DFT results

Task: estimate the r²SCAN result for monoclinic Au5Cu2La4 in P2/m, No. 10.
Answer: zz component of the Cu electric-field-gradient tensor in its principal axis system 5.70 ×10²¹ V/m², quadrupole asymmetry parameter for copper 0.37, Cu quadrupolar coupling constant CQ (absolute value) 30.3 MHz and maximum copper nuclear quadrupole resonance (NQR) frequency 15.5 MHz

Q: What does r2SCAN+rVV10 give for orthorhombic Ba2CuSb3 in Fmmm, No. 69?
A: The zz component of the Cu electric-field-gradient tensor in its principal axis system is -2.85 ×10²¹ V/m², the quadrupole asymmetry parameter for copper is 0.57, the Cu quadrupolar coupling constant CQ (absolute value) is 15.2 MHz and the maximum copper nuclear quadrupole resonance (NQR) frequency is 7.98 MHz.

Task: estimate the r2SCAN+rVV10 result for monoclinic RhS6Te2 in C2/m, No. 12.
Answer: zz component of the Rh electric-field-gradient tensor in its principal axis system 1.49 ×10²¹ V/m², quadrupole asymmetry parameter for rhodium 0.34, zz component of the Te electric-field-gradient tensor in its principal axis system -15.7 ×10²¹ V/m² and quadrupole asymmetry parameter for tellurium 0.40

Task: estimate the r²SCAN result for tetragonal BaGa2InMg in I-4m2, No. 119.
Answer: zz component of the Ga electric-field-gradient tensor in its principal axis system -2.91 ×10²¹ V/m², quadrupole asymmetry parameter for gallium 0.76, Ga quadrupolar coupling constant CQ (absolute value) 12.0 MHz and maximum gallium nuclear quadrupole resonance (NQR) frequency 6.56 MHz

Q: What does r²SCAN give for rhombohedral Cl8NaNb3 in R-3m, No. 166?
A: The zz component of the Nb electric-field-gradient tensor in its principal axis system is 2.93 ×10²¹ V/m², the quadrupole asymmetry parameter for niobium is 0.34, the Nb quadrupolar coupling constant CQ (absolute value) is 22.7 MHz and the maximum niobium nuclear quadrupole resonance (NQR) frequency is 3.74 MHz.

Task: estimate the r2SCAN+rVV10 result for Tl2HgSnSe4 in I-42m.
Answer: zz component of the Tl electric-field-gradient tensor in its principal axis system -6.16 ×10²¹ V/m², zz component of the Sn electric-field-gradient tensor in its principal axis system -1.44 ×10²¹ V/m², quadrupole asymmetry parameter for tin 0.00, zz component of the Se electric-field-gradient tensor in its principal axis system 23.4 ×10²¹ V/m² and quadrupole asymmetry parameter for selenium 0.91

Task: estimate the r²SCAN result for tetragonal CrRu3Ti4 in P4/mmm, No. 123.
Answer: zz component of the Cr electric-field-gradient tensor in its principal axis system 1.94 ×10²¹ V/m², quadrupole asymmetry parameter for chromium 0.00, Cr quadrupolar coupling constant CQ (absolute value) 7.04 MHz and maximum chromium nuclear quadrupole resonance (NQR) frequency 3.52 MHz

Q: What does r²SCAN give for tetragonal Ir9Ta2Zr in P4/mmm, No. 123?
A: The zz component of the Zr electric-field-gradient tensor in its principal axis system is 1.09 ×10²¹ V/m², the quadrupole asymmetry parameter for zirconium is 0.00, the Zr quadrupolar coupling constant CQ (absolute value) is 4.64 MHz, the maximum zirconium nuclear quadrupole resonance (NQR) frequency is 1.39 MHz, the zz component of the Ta electric-field-gradient tensor in its principal axis system is -1.17 ×10²¹ V/m² and the quadrupole asymmetry parameter for tantalum is 0.00.

Task: estimate the r²SCAN result for tetragonal AlCr2V3 in P4/mmm, No. 123.
Answer: zz component of the Cr electric-field-gradient tensor in its principal axis system 1.19 ×10²¹ V/m², quadrupole asymmetry parameter for chromium 0.00, Cr quadrupolar coupling constant CQ (absolute value) 4.32 MHz, maximum chromium nuclear quadrupole resonance (NQR) frequency 2.16 MHz, zz component of the Al electric-field-gradient tensor in its principal axis system -1.21 ×10²¹ V/m² and quadrupole asymmetry parameter for aluminum 0.00

Task: estimate the r²SCAN result for tetragonal Rh4Sn6Y in I-42m, No. 121.
Answer: zz component of the Y electric-field-gradient tensor in its principal axis system 9.05 ×10²¹ V/m², quadrupole asymmetry parameter for yttrium 0.00, zz component of the Rh electric-field-gradient tensor in its principal axis system -4.23 ×10²¹ V/m² and quadrupole asymmetry parameter for rhodium 0.19

Task: estimate the r²SCAN result for monoclinic Ni3RuSi4 in Pm, No. 6.
Answer: zz component of the Ru electric-field-gradient tensor in its principal axis system 8.10 ×10²¹ V/m², quadrupole asymmetry parameter for ruthenium 0.86, Ru quadrupolar coupling constant CQ (absolute value) 90.1 MHz and maximum ruthenium nuclear quadrupole resonance (NQR) frequency 24.4 MHz

Task: estimate the r²SCAN result for rhombohedral AuCoLa6Ru2 in R3, No. 146.
Answer: zz component of the Co electric-field-gradient tensor in its principal axis system -3.22 ×10²¹ V/m², quadrupole asymmetry parameter for cobalt 0.00, Co quadrupolar coupling constant CQ (absolute value) 32.7 MHz and maximum cobalt nuclear quadrupole resonance (NQR) frequency 7.00 MHz

Task: estimate the r2SCAN+rVV10 result for triclinic ordered GeSe0.25S0.75 in P-1, No. 2.
Answer: zz component of the Se electric-field-gradient tensor in its principal axis system -10.9 ×10²¹ V/m² and quadrupole asymmetry parameter for selenium 0.19